Crystal; Space group; Theory; Unit-cell volume (Z = 4) [Å³]
MgFeP4O12; C2/c; r2SCAN+U; 863.3